formula, space group, functional, formation energy from the elements [eV per atom]
N2 Na1 Nb1, R-3m, r2SCAN meta-GGA, -1.00